First-principles data

Q: What does HSE06 + spin-orbit coupling give for mobile holes (h⁺) in orthorhombic Hf2MgO5 [Cmcm, orthorhombic]?
A: The thermoelectric power at 900 K and a carrier density of 1e+18 cm⁻³ is 775 μV K⁻¹, the thermoelectric power at 900 K and a carrier density of 1e+19 cm⁻³ is 576 μV K⁻¹, the thermoelectric power at 900 K and a carrier density of 1e+20 cm⁻³ is 379 μV K⁻¹ and the thermoelectric power at 900 K and a carrier density of 1e+21 cm⁻³ is 192 μV K⁻¹.

Task: estimate the HSE06 + spin-orbit coupling result for electrons in Ca4AsNSe [I4mm].
Answer: thermoelectric power at 900 K and a carrier density of 1e+18 cm⁻³ -539 μV K⁻¹, thermoelectric power at 900 K and a carrier density of 1e+19 cm⁻³ -343 μV K⁻¹ and thermoelectric power at 900 K and a carrier density of 1e+20 cm⁻³ -165 μV K⁻¹

Q: What does r2SCAN + spin-orbit coupling give for holes in Sr3As2 [Pnma] (remark: The undoped crystal's own electrons and holes change the coefficient by 10 μV/K or more up to 10¹⁸ per cm³ at 900 K, and the second set's often at heavier doping and lower temperature too. Those values hang on the gap, and on giving electrons and holes the same relaxation time. r2SCAN usually makes a gap too narrow)?
A: The thermoelectric power at 900 K and a carrier density of 1e+18 cm⁻³ is 676 μV K⁻¹, the thermoelectric power at 900 K and a carrier density of 1e+19 cm⁻³ is 498 μV K⁻¹, the thermoelectric power at 900 K and a carrier density of 1e+20 cm⁻³ is 305 μV K⁻¹ and the thermoelectric power at 900 K and a carrier density of 1e+21 cm⁻³ is 135 μV K⁻¹.

Q: What does r2SCAN + spin-orbit coupling give for conduction electrons in cubic ordered In0.25Al0.75P [P-43m, cubic]?
A: The thermoelectric power at 900 K and a carrier density of 1e+18 cm⁻³ is -660 μV K⁻¹, the thermoelectric power at 900 K and a carrier density of 1e+19 cm⁻³ is -462 μV K⁻¹, the thermoelectric power at 900 K and a carrier density of 1e+20 cm⁻³ is -269 μV K⁻¹ and the thermoelectric power at 900 K and a carrier density of 1e+21 cm⁻³ is -108 μV K⁻¹.

Q: What does r2SCAN + spin-orbit coupling give for conduction electrons in tetragonal AlGaCaSe4 [P4/nbm, tetragonal]?
A: The thermoelectric power at 900 K and a carrier density of 1e+18 cm⁻³ is -643 μV K⁻¹, the thermoelectric power at 900 K and a carrier density of 1e+19 cm⁻³ is -447 μV K⁻¹, the thermoelectric power at 900 K and a carrier density of 1e+20 cm⁻³ is -265 μV K⁻¹ and the thermoelectric power at 900 K and a carrier density of 1e+21 cm⁻³ is -114 μV K⁻¹.

Task: estimate the HSE06 + spin-orbit coupling result for conduction electrons in hexagonal dirubidium disulfide [P-62m, hexagonal].
Answer: thermoelectric power at 900 K and a carrier density of 1e+18 cm⁻³ -620 μV K⁻¹, thermoelectric power at 900 K and a carrier density of 1e+19 cm⁻³ -423 μV K⁻¹, thermoelectric power at 900 K and a carrier density of 1e+20 cm⁻³ -237 μV K⁻¹ and thermoelectric power at 900 K and a carrier density of 1e+21 cm⁻³ -110 μV K⁻¹

Task: estimate the r2SCAN + spin-orbit coupling result for electrons in CaB2O4 [Pbcn].
Answer: thermoelectric power at 900 K and a carrier density of 1e+18 cm⁻³ -558 μV K⁻¹, thermoelectric power at 900 K and a carrier density of 1e+19 cm⁻³ -361 μV K⁻¹ and thermoelectric power at 900 K and a carrier density of 1e+20 cm⁻³ -176 μV K⁻¹

Q: What does r2SCAN + spin-orbit coupling give for conduction electrons in orthorhombic dithorium oxide phosphate [Cmce, orthorhombic] (remark: The electrons are so heavy that they may hop rather than move in bands, which the calculation assumes)?
A: The thermoelectric power at 900 K and a carrier density of 1e+18 cm⁻³ is -852 μV K⁻¹, the thermoelectric power at 900 K and a carrier density of 1e+19 cm⁻³ is -653 μV K⁻¹, the thermoelectric power at 900 K and a carrier density of 1e+20 cm⁻³ is -455 μV K⁻¹ and the thermoelectric power at 900 K and a carrier density of 1e+21 cm⁻³ is -257 μV K⁻¹.

Q: What does HSE06 + spin-orbit coupling give for mobile holes (h⁺) in tetragonal Mg2SrBaF8 [I-4, tetragonal] (remark: The holes are so heavy that they may hop rather than move in bands, which the calculation assumes)?
A: The thermoelectric power at 900 K and a carrier density of 1e+18 cm⁻³ is 894 μV K⁻¹, the thermoelectric power at 900 K and a carrier density of 1e+19 cm⁻³ is 696 μV K⁻¹, the thermoelectric power at 900 K and a carrier density of 1e+20 cm⁻³ is 497 μV K⁻¹ and the thermoelectric power at 900 K and a carrier density of 1e+21 cm⁻³ is 300 μV K⁻¹.

Task: estimate the r2SCAN + spin-orbit coupling result for electrons in CaTiGeO5 [C2/c].
Answer: thermoelectric power at 900 K and a carrier density of 1e+18 cm⁻³ -747 μV K⁻¹, thermoelectric power at 900 K and a carrier density of 1e+19 cm⁻³ -549 μV K⁻¹, thermoelectric power at 900 K and a carrier density of 1e+20 cm⁻³ -355 μV K⁻¹ and thermoelectric power at 900 K and a carrier density of 1e+21 cm⁻³ -188 μV K⁻¹

Task: estimate the HSE06 + spin-orbit coupling result for conduction electrons in monoclinic V3RbO8 [P2_1/m, monoclinic].
Answer: thermoelectric power at 900 K and a carrier density of 1e+18 cm⁻³ -734 μV K⁻¹, thermoelectric power at 900 K and a carrier density of 1e+19 cm⁻³ -535 μV K⁻¹, thermoelectric power at 900 K and a carrier density of 1e+20 cm⁻³ -337 μV K⁻¹ and thermoelectric power at 900 K and a carrier density of 1e+21 cm⁻³ -139 μV K⁻¹

Task: estimate the r2SCAN + spin-orbit coupling result for conduction electrons in rhombohedral ordered In0.5Al0.5Sb [R3m, rhombohedral] (remark: The undoped crystal's own electrons and holes change the coefficient by 10 μV/K or more up to 10¹⁸ per cm³ at 900 K, and the second set's often at heavier doping and lower temperature too. Those values hang on the gap, and on giving electrons and holes the same relaxation time. r2SCAN usually makes a gap too narrow. HSE06 gives these bands a gap of 0.91 eV).
Answer: thermoelectric power at 900 K and a carrier density of 1e+18 cm⁻³ -510 μV K⁻¹, thermoelectric power at 900 K and a carrier density of 1e+19 cm⁻³ -394 μV K⁻¹, thermoelectric power at 900 K and a carrier density of 1e+20 cm⁻³ -218 μV K⁻¹ and thermoelectric power at 900 K and a carrier density of 1e+21 cm⁻³ -103 μV K⁻¹